DFT results

Crystal & Space group & Case & Functional & Result \\
\hline
BiN$_{2}$F$_{3}$ & P2$_{1}$/m & - & r²SCAN+rVV10 shifted to the HSE06 gap & refractive index (589 nm, 21° from c) 1.55; index of refraction along b at a wavelength of 589 nm 1.59; 589 nm refractive index along an indicatrix axis inclined at 17° to a 1.69 \\
BaLa$_{2}$IrO$_{8}$ & P2/m & - & DFT (r2SCAN) & compression modulus 120 GPa \\
Mg$_{2}$CaAsP & P3m1 & - & hybrid DFT (HSE06) & calculated band gap 2.01 eV \\
beryllium lead sulfide Be$_{3}$PbS$_{4}$ & P$\bar{4}$3m & - & hybrid DFT (HSE06) & calculated smallest direct gap 2.202 eV \\
silver bismuth molybdenum oxide AgBiMo$_{4}$O$_{14}$ & I4 & - & DFT (r2SCAN) & zz component of the Mo electric-field-gradient tensor in its principal axis system -2.52 ×10²¹ V/m²; asymmetry parameter of the electric field gradient at Mo 0.34; abs(C$_{Q}$) for Mo 1.34 MHz; max. NQR freq. (Mo) 0.394 MHz \\
Pd-Cu-Ga compound Pd$_{2}$Cu$_{3}$Ga$_{8}$ & Cmmm & - & DFT (r2SCAN) & density of electronic states g(E) within roughly 0.4 eV on either side of the Fermi level 0.289 states/eV per atom \\
thallium copper bromide Tl$_{2}$CuBr$_{4}$ & P4/mmm & gap: HSE06 & Meep, on r²SCAN with the gap of HSE06 & two-pitch best-focus delta of the mask 8.1 nm; photomask dense-line image contrast 99.7 % \\
cubic LaH$_{3}$ & - & - & hybrid DFT (HSE06) & ion-clamped dielectric constant 9.23; n 3.04; optical birefringence 0.000; optical reflectivity at photon energies below E$_{g}$ 0.255; optical polarizability 7.57 Å³ per formula unit \\